DFT results

trigonal Te [P3121] | PBEsol | cell volume: 95.14 Å³ | number of atoms in the cell: 3 | volume per atom: 31.71 Å³
Pt3Ge2 [Cmcm] | r2SCAN | unit-cell volume: 323.6 Å³ | number of atoms in the cell: 20 | volume per atom: 16.18 Å³